Computed values

According to r2SCAN+rVV10, amorphous Al17.1Nb12Ti5.1O65.8 (remark: a learned potential made the glass; this method failed its lab check; its conductivities tend to be low) has an Allen–Feldman thermal conductivity κAF at 300 K of 1.05 W/m-K and a thermal diffusivity α at 300 K of 0.442 mm²/s.
At the r2SCAN+rVV10 level, amorphous Zn23.2In9.6Ga7Sn3.9O56.1 (remark: a learned potential made the glass; this method failed its lab check; its conductivities tend to be low) shows an Allen–Feldman thermal conductivity κAF at 300 K of 0.776 W/m-K and a thermal diffusivity α at 300 K of 0.296 mm²/s.
At the r2SCAN+rVV10 level, amorphous Ge84Al16 oxide (remark: a learned potential made the glass; this method failed its lab check; its conductivities tend to be low) shows an Allen–Feldman thermal conductivity κAF at 300 K of 0.623 W/m-K and a thermal diffusivity α at 300 K of 0.324 mm²/s.
At the r2SCAN+rVV10 level, amorphous AsS (atomic ratio As:S = 27:73) (remark: a learned potential made the glass; this method failed its lab check; its conductivities tend to be low) shows an Allen–Feldman thermal conductivity κAF at 300 K of 0.175 W/m-K and a thermal diffusivity α at 300 K of 0.125 mm²/s.
At the r2SCAN+rVV10 level, amorphous SiC0.695 (ρ = 2.474 g/cm³) (remark: a learned potential made the glass; this method failed its lab check; its conductivities tend to be low) shows an Allen–Feldman thermal conductivity κAF at 300 K of 0.953 W/m-K and a thermal diffusivity α at 300 K of 0.508 mm²/s.
According to r2SCAN+rVV10, amorphous Si–Al–Hf–O–N (16.2 at.% Si, 12.5 at.% Al, 11.7 at.% Hf, 29.8 at.% O and 29.8 at.% N) (remark: a learned potential made the glass; this method failed its lab check; its conductivities tend to be low) has an Allen–Feldman thermal conductivity κAF at 300 K of 0.848 W/m-K and a thermal diffusivity α at 300 K of 0.382 mm²/s.
At the r2SCAN+rVV10 level, amorphous Ti20.2Al9.9Ta4.1O65.7 (remark: a learned potential made the glass; this method failed its lab check; its conductivities tend to be low) shows an Allen–Feldman thermal conductivity κAF at 300 K of 1.10 W/m-K and a thermal diffusivity α at 300 K of 0.438 mm²/s.
According to r2SCAN+rVV10, amorphous Ga27.2In12.8O60 (remark: a learned potential made the glass; this method failed its lab check; its conductivities tend to be low) has an Allen–Feldman thermal conductivity κAF at 300 K of 0.816 W/m-K and a thermal diffusivity α at 300 K of 0.321 mm²/s.
According to r2SCAN+rVV10, amorphous Ta59Y22La19 oxide (remark: a learned potential made the glass; this method failed its lab check; its conductivities tend to be low) has an Allen–Feldman thermal conductivity κAF at 300 K of 0.702 W/m-K and a thermal diffusivity α at 300 K of 0.310 mm²/s.
According to r2SCAN+rVV10, amorphous Zr63Zn37 oxide (remark: a learned potential made the glass; this method failed its lab check; its conductivities tend to be low) has an Allen–Feldman thermal conductivity κAF at 300 K of 0.999 W/m-K and a thermal diffusivity α at 300 K of 0.379 mm²/s.
According to r2SCAN+rVV10, amorphous Sn18.7Zn9.9In9.6O61.8 (remark: a learned potential made the glass; this method failed its lab check; its conductivities tend to be low) has an Allen–Feldman thermal conductivity κAF at 300 K of 0.787 W/m-K and a thermal diffusivity α at 300 K of 0.314 mm²/s.
At the r2SCAN+rVV10 level, amorphous Hf26.6La4.8Si2.7O65.9 (remark: a learned potential made the glass; this method failed its lab check; its conductivities tend to be low) shows an Allen–Feldman thermal conductivity κAF at 300 K of 0.769 W/m-K and a thermal diffusivity α at 300 K of 0.320 mm²/s.
At the r2SCAN+rVV10 level, amorphous Ta9.8Te21.9O68.3 (remark: a learned potential made the glass; this method failed its lab check; its conductivities tend to be low) shows an Allen–Feldman thermal conductivity κAF at 300 K of 0.560 W/m-K and a thermal diffusivity α at 300 K of 0.268 mm²/s.
At the r2SCAN+rVV10 level, amorphous Hf46Al44La5Si5 oxide (remark: a learned potential made the glass; this method failed its lab check; its conductivities tend to be low) shows an Allen–Feldman thermal conductivity κAF at 300 K of 0.828 W/m-K and a thermal diffusivity α at 300 K of 0.337 mm²/s.
According to r2SCAN+rVV10, amorphous SiAsTe (atomic ratio Si:As:Te = 36:24:40) (remark: a learned potential made the glass; this method failed its lab check; its conductivities tend to be low) has an Allen–Feldman thermal conductivity κAF at 300 K of 0.137 W/m-K and a thermal diffusivity α at 300 K of 0.112 mm²/s.
According to r2SCAN+rVV10, amorphous In19.4Sn11Zn4.6Ge3O61.9 (remark: a learned potential made the glass; this method failed its lab check; its conductivities tend to be low) has an Allen–Feldman thermal conductivity κAF at 300 K of 0.766 W/m-K and a thermal diffusivity α at 300 K of 0.308 mm²/s.
According to r2SCAN+rVV10, amorphous Hf15.6Zr9.3Ta4.3Al4O66.7 (remark: a learned potential made the glass; this method failed its lab check; its conductivities tend to be low) has an Allen–Feldman thermal conductivity κAF at 300 K of 0.847 W/m-K and a thermal diffusivity α at 300 K of 0.340 mm²/s.
At the r2SCAN+rVV10 level, amorphous AsTeS (atomic ratio As:Te:S = 22:49:29) (remark: a learned potential made the glass; this method failed its lab check; its conductivities tend to be low) shows an Allen–Feldman thermal conductivity κAF at 300 K of 0.140 W/m-K and a thermal diffusivity α at 300 K of 0.112 mm²/s.
At the r2SCAN+rVV10 level, amorphous Sn13.3Zr9.6Mg7.4Ga6.6O63.1 (remark: a learned potential made the glass; this method failed its lab check; its conductivities tend to be low) shows an Allen–Feldman thermal conductivity κAF at 300 K of 0.905 W/m-K and a thermal diffusivity α at 300 K of 0.364 mm²/s.
According to r2SCAN+rVV10, amorphous Al–Hf–O–N (23.6 at.% Al, 18.5 at.% Hf, 29 at.% O and 29 at.% N) (remark: a learned potential made the glass; this method failed its lab check; its conductivities tend to be low) has an Allen–Feldman thermal conductivity κAF at 300 K of 0.795 W/m-K and a thermal diffusivity α at 300 K of 0.337 mm²/s.
According to r2SCAN+rVV10, amorphous Sb17Ge9Se74 (remark: a learned potential made the glass; this method failed its lab check; its conductivities tend to be low) has an Allen–Feldman thermal conductivity κAF at 300 K of 0.138 W/m-K and a thermal diffusivity α at 300 K of 0.107 mm²/s.
At the r2SCAN+rVV10 level, amorphous Ge30Sb16Te48Se6 (remark: a learned potential made the glass; this method failed its lab check; its conductivities tend to be low) shows an Allen–Feldman thermal conductivity κAF at 300 K of 0.156 W/m-K and a thermal diffusivity α at 300 K of 0.123 mm²/s.
According to r2SCAN+rVV10, amorphous Hf58La28Si8Ba6 oxide (remark: a learned potential made the glass; this method failed its lab check; its conductivities tend to be low) has an Allen–Feldman thermal conductivity κAF at 300 K of 0.693 W/m-K and a thermal diffusivity α at 300 K of 0.306 mm²/s.
At the r2SCAN+rVV10 level, amorphous Si–O–Li (22.3 at.% Si, 55.6 at.% O and 22.1 at.% Li) (remark: a learned potential made the glass; this method failed its lab check; its conductivities tend to be low) shows an Allen–Feldman thermal conductivity κAF at 300 K of 1.06 W/m-K and a thermal diffusivity α at 300 K of 0.472 mm²/s.
At the r2SCAN+rVV10 level, amorphous Si55Y40B5 oxide (remark: a learned potential made the glass; this method failed its lab check; its conductivities tend to be low) shows an Allen–Feldman thermal conductivity κAF at 300 K of 0.711 W/m-K and a thermal diffusivity α at 300 K of 0.351 mm²/s.
According to r2SCAN+rVV10, amorphous GaGeTe (atomic ratio Ga:Ge:Te = 19:14:67) (remark: a learned potential made the glass; this method failed its lab check; its conductivities tend to be low) has an Allen–Feldman thermal conductivity κAF at 300 K of 0.136 W/m-K and a thermal diffusivity α at 300 K of 0.114 mm²/s.
According to r2SCAN+rVV10, amorphous SiCN:H (16 at.% Si, 63 at.% C, 7 at.% N and 14 at.% H, ρ = 2.438 g/cm³) (remark: a learned potential made the glass; this method failed its lab check; its conductivities tend to be low) has an Allen–Feldman thermal conductivity κAF at 300 K of 1.28 W/m-K and a thermal diffusivity α at 300 K of 0.672 mm²/s.
At the r2SCAN+rVV10 level, amorphous GeSbTeSe (atomic ratio Ge:Sb:Te:Se = 42:24:11:23) (remark: a learned potential made the glass; this method failed its lab check; its conductivities tend to be low) shows an Allen–Feldman thermal conductivity κAF at 300 K of 0.174 W/m-K and a thermal diffusivity α at 300 K of 0.125 mm²/s.
At the r2SCAN+rVV10 level, amorphous Si23Al4.6Y4.6B3.2O64.6 (remark: a learned potential made the glass; this method failed its lab check; its conductivities tend to be low) shows an Allen–Feldman thermal conductivity κAF at 300 K of 0.815 W/m-K and a thermal diffusivity α at 300 K of 0.445 mm²/s.
At the r2SCAN+rVV10 level, amorphous Ti84Pb8W8 oxide (remark: a learned potential made the glass; this method failed its lab check; its conductivities tend to be low) shows an Allen–Feldman thermal conductivity κAF at 300 K of 0.983 W/m-K and a thermal diffusivity α at 300 K of 0.388 mm²/s.
According to r2SCAN+rVV10, amorphous La59Hf41 oxide (remark: a learned potential made the glass; this method failed its lab check; its conductivities tend to be low) has an Allen–Feldman thermal conductivity κAF at 300 K of 0.748 W/m-K and a thermal diffusivity α at 300 K of 0.335 mm²/s.
At the r2SCAN+rVV10 level, amorphous Si17.4Ba8.7P8.7O65.2 (remark: a learned potential made the glass; this method failed its lab check; its conductivities tend to be low) shows an Allen–Feldman thermal conductivity κAF at 300 K of 0.503 W/m-K and a thermal diffusivity α at 300 K of 0.286 mm²/s.